Q: What does r2SCAN with HSE06 band edges give for interstitial H in Na2MgSi5O12 (P2/c)?
A: The E(+/-) - E_VBM is 4.74 eV and the E_CBM - E(+/-) is 2.27 eV.

Task: estimate the DD-RSH-CAM result for Cd on Te's site in MgCdTe2 (P3m1) (site 1a at 0 0 0.63).
Answer: E(2+/+) - E_VBM 1.64 eV, E_CBM - E(2+/+) 1.15 eV, E(+/0) - E_VBM 1.65 eV, E_CBM - E(+/0) 1.14 eV, E(0/-) - E_VBM 2.53 eV and E_CBM - E(0/-) 0.26 eV

Q: What does HSE06 give for substitutional fluorine on the oxygen site in amorphous La₂₀Al₂₀O₆₀ (at.%) (mean over sites) (remark: this method failed its lab check; a learned potential made the glass; the carrier often lies away from the defect)?
A: The E(+/0) - E_VBM is 4.63 eV, the E_CBM - E(+/0) is 0.64 eV, the E(0/-) - E_VBM is 4.43 eV, the E_CBM - E(0/-) is 0.84 eV, the E(+/-) - E_VBM is 4.53 eV and the E_CBM - E(+/-) is 0.74 eV.

Task: estimate the r2SCAN with HSE06 band edges result for Ge on B's site in Tm3B5O12 (Pmna) (site 4h at 0 0.46 0.85) (remark: further charges may be stable; 4f levels left out).
Answer: E(+/-) - E_VBM 5.10 eV and E_CBM - E(+/-) 2.07 eV